LaYO3 [P-6m2] / HSE06 / unit cell volume (5 atoms): 102.3 Å³
RhNiMg2Sb2 [#72] / r2SCAN / unit cell volume: 453.6 Å³ / number of formula units Z: 4
SnZrS2Se2 [#156] / r²SCAN+D3(BJ) / unit-cell volume: 145.9 Å³ / number of atoms in the cell: 6
LuLaS3 [#62] / r2SCAN / unit-cell volume (Z = 4): 487.0 Å³
AlY2N [#12] / PET-OMat-S (machine-learned potential) / unit cell volume: 161.3 Å³ / number of formula units Z: 2
Cu4BaSe3 [#63] / r2SCAN / volume of the unit cell (Z = 4): 639.4 Å³
MnGe4Se5 [I4] / PBEsol (remark: not the ground state) / unit cell volume: 420.7 Å³ / number of formula units Z: 2 / volume per atom: 21.03 Å³
Sn2NiCo4Au [#38] / PBEsol / cell volume V (16 atoms): 212.9 Å³
BaNiSn3 [I4mm] / PBEsol / unit cell volume (10 atoms): 248.0 Å³
Fe2Ge3 [#116] / r2SCAN / cell volume: 280.0 Å³ / number of formula units Z: 4
MoReOsB6 [Ama2] / r2SCAN / conventional cell volume (Z = 4): 329.0 Å³
Co9NbHf2 [#166] / r2SCAN / cell volume (hexagonal axes, 36 atoms): 441.8 Å³
Zn2GaPN4 [I-4] / HSE06 / volume of the conventional unit cell (Z = 2): 169.9 Å³ / volume per atom: 10.62 Å³
Cu3AsS4 [#215] / r2SCAN / unit cell volume: 145.4 Å³ / number of formula units Z: 1
AlGaAg2Te4 [#121] / r²SCAN+rVV10 / volume of the conventional unit cell: 483.0 Å³ / number of atoms in the cell: 16 / volume per atom: 30.19 Å³
Co2MgGe2 [#139] / r2SCAN / unit-cell volume: 147.0 Å³ / number of formula units Z: 2